We ran r²SCAN on Ba2CoNi4Ge4 (C2/m) and found that its average Ba Bader charge is 1.26 e, its average Co Bader charge is 0.21 e, its average Ni Bader charge is -0.31 e and its average Ge Bader charge is -0.38 e.
When Cs3GdSb2O6 (P-3m1, trigonal) is calculated with r²SCAN, the magnitude of the Sb quadrupole coupling constant is 380 MHz, the maximum antimony nuclear quadrupole resonance (NQR) frequency is 114 MHz, the Vzz at the O nucleus is 8.28 ×10²¹ V/m², the O-site field-gradient asymmetry parameter is 0.01, the magnitude of the O quadrupole coupling constant is 5.13 MHz and the maximum oxygen nuclear quadrupole resonance (NQR) frequency is 1.54 MHz.
We ran LDA on Sn3ZrS3Se5 (Cm) and found that its calculated band gap Eg is 0.0 eV.
We ran HISS on Hf4Ir3Cu (I4/mmm, tetragonal) and found that its DOS within ~0.4 eV of EF is 0.373 states/eV per atom.
We ran r²SCAN on ZrFe5Si3 (P6_3/m, hexagonal) (along: 0 0 1) and found that its ideal tensile strength in the [001] direction is 26.52 GPa and its strain at ultimate tensile strength (UTS) is 60 %.
We ran HSE06 on La2CdPdO6 (P2_1/c, monoclinic) and found that its calculated band gap Eg is 3.0 eV.
We ran r²SCAN on Nd2Zn15Ge2 (R-3m, rhombohedral) and found that its absorptive part of the interband relative permittivity at 3 eV is 23 and its absorptive part of the interband relative permittivity at 5 eV is 5.5.
We ran r²SCAN on Ba3YbNb2O9 (P-3m1, trigonal) and found that its μ_Yb is 0.44 μB and its μ_Nb is -0.08 μB.
When Rb2MgPaSe4 (P2/m, monoclinic) is calculated with r2SCAN+rVV10, the CBM effective mass is 39.00 m0.
When CaSiB (P-6m2, hexagonal) is calculated with r²SCAN, the compression modulus is 99 GPa.
When SnSbSe (R-3m, rhombohedral) is calculated with r2SCAN+rVV10, the occupied Sb 5p band center relative to the valence band maximum is -3.94 eV, the number of 4p electrons per selenium atom in filled states is 4.4 and the occupied Se 4p band center relative to the valence band maximum is -3.53 eV.
We ran r2SCAN+rVV10 on tetragonal TiSb2(101)/η′-Cu6Sn5(001) and found that its interface separation energy is 1.56 J/m^2, its minimum distance across the interface d_min is 2.52 Å and its interfacial contact potential is -0.201 eV.
We ran r²SCAN on La2Ni4In3 (Cmce) and found that its worst-axis ρ0λ is 33.5 ×10⁻¹⁶ Ω m².
We ran HSE06 on the wolframite InTaO4 (001) surface (P2/c, monoclinic) (top layer O, then O and InTa, from the bulk band edges) and found that its surface electron affinity χ is 3.0 eV.
When interstitial Cu in Sc4Hf3O12 (R3) is calculated with r2SCAN, against HSE06's band edges, the position of the defect's donor level below E_CBM is 1.22 eV, the acceptor energy level EA measured from the top of the valence band is 4.79 eV and the ionization energy of the deepest defect level, measured from the nearer band edge is 2.29 eV.
When hole-type charge carriers in Ca2Bi2Se5 (P-3m1, trigonal) is calculated with HSE06 + spin-orbit coupling, the absolute Seebeck coefficient S(T = 300 K) at doping level N = 1e+18 cm⁻³ is 402 μV K⁻¹, the absolute Seebeck coefficient S(T = 300 K) at doping level N = 1e+19 cm⁻³ is 216 μV K⁻¹ and the absolute Seebeck coefficient S(T = 300 K) at doping level N = 1e+20 cm⁻³ is 76 μV K⁻¹.
When RuAsP (Pmn2_1, orthorhombic) is calculated with r2SCAN + spin-orbit coupling (remark: The undoped crystal's own electrons and holes change the coefficient by 10 μV/K or more up to 10¹⁹ per cm³ at 600 K and up to 10²⁰ at 900 K, and the second set's often at heavier doping and lower temperature too. Those values hang on the gap, and on giving electrons and holes the same relaxation time. r2SCAN usually makes a gap too narrow. HSE06 gives these bands a gap of 0.95 eV), the intrinsic Seebeck coefficient along the c axis at 300 K is -195 μV K⁻¹, the intrinsic Seebeck coefficient along the c axis at 600 K is -100 μV K⁻¹ and the intrinsic Seebeck coefficient along the c axis at 900 K is -87 μV K⁻¹.
We ran r2SCAN+U on the Mn2Nb2O7 (010) surface (C2/m, monoclinic) (top layer Mn, then 2 O) and found that its direction-averaged surface stress (tensile positive) is 0.8 N/m.
We ran r2SCAN+rVV10 on P4/mmm TiAl(110) on Pbcn Mo2C(101) and found that its interface separation energy is 3.78 J/m^2, its minimum distance across the interface d_min is 2.04 Å and its interfacial contact potential is -0.152 eV.
We ran r2SCAN+rVV10 shifted to the HSE06 gap on C16H36N4NiO4P2S4 (P-1, triclinic) and found that its principal refractive index at 589 nm (33° from a) is 1.60, its refractive index at 589 nm in a direction 44° from the b axis is 1.73 and its 589 nm refractive index for polarization 46° off the c-axis is 1.80.
When CaYV2O6 (P2_1, monoclinic) is calculated with HSE06, the calculated band gap Eg is 2.0 eV.
When Ta3SBr6Cl (P3m1) is calculated with r2SCAN+rVV10, the energy above the hull (EAH) is 9 meV atom⁻¹, the atomisation energy per atom is 4.64 eV atom⁻¹, the ρ is 6.68 g/cm^3 and the formation energy with SOC is -1.148 eV atom⁻¹.
We ran r²SCAN on CeIr3Si2 (Imma, orthorhombic) and found that its μ_Ce is 0.85 μB.
When CoRhAl2 (P4/mmm, tetragonal) is calculated with r²SCAN, the absorptive part of the interband relative permittivity at 0.5 eV is 30, the absorptive part of the interband relative permittivity at 0.75 eV is 20, the absorptive part of the interband relative permittivity at 1 eV is 21, the absorptive part of the interband relative permittivity at 1.25 eV is 18, the absorptive part of the interband relative permittivity at 1.5 eV is 18 and the absorptive part of the interband relative permittivity at 2 eV is 18.
We ran r2SCAN+rVV10 with HSE06 band edges on a Na-on-Pb antisite defect (NaPb) in Na2PbI4 (Cmmm, orthorhombic) (at the allowed chemical potentials that minimize its formation energy) (remark: further charges may be stable) and found that its charge-state -1 formation energy (EF at the VB maximum) is 2.22 eV.
When MgCd2ZnTe4 (I-4) is calculated with r2SCAN + spin-orbit coupling, the undoped electrical conductivity over relaxation time along the a axis at 900 K is 0.00034 ×10¹⁸ per Ω m s and the c-axis electrical conductivity per relaxation time σ/τ of the undoped material at 900 K is 0.00033 ×10¹⁸ per Ω m s.
We ran r2SCAN+rVV10 on SrAt3 (P21/m) and found that its width of the hyperbolic region is 2.63 eV and its average interband ε₂ between 800 and 2500 nm is 0.06.
When PbY2O5 (Pbam) is calculated with r²SCAN, the calculated minimum direct band gap is 1.60 eV and the calculated Eg^SOC is 1.51 eV.
When HfPdIn (P-62c) is calculated with r²SCAN, the shear modulus is 64.7 GPa, the E-modulus is 169 GPa, the ν is 0.30, the ρ is 11.6 g/cm^3, the bulk modulus under hydrostatic loading is 141 GPa and the universal anisotropic index is 0.35.
We ran r²SCAN on CaMgAg (P-62m, hexagonal) and found that its absorptive part of the interband relative permittivity at 3 eV is 3.3 and its absorptive part of the interband relative permittivity at 5 eV is 2.3.
We ran r2SCAN + spin-orbit coupling on FePt (C2/m) and found that its MAE per unit volume is 4.53 MJ/m³, its MCA energy is 0.79 meV per magnetic atom, its magnetocrystalline anisotropy field μ₀H_A is 7.8 T, its κ (magnetic hardness) is 1.63, its theoretical maximum energy product is 425 kJ/m³ and its spin magnetization is 1.46 T. Experimentally, FePt (P4/mmm) has a magnetic anisotropy constant of 6.6 MJ/m³ (298 K) and a saturation magnetisation of 1.382 T (bulk).
We ran r²SCAN on Ca6IrAu (P-31c, trigonal) and found that its DOS(EF) (with SOC) is 0.63 per eV per atom.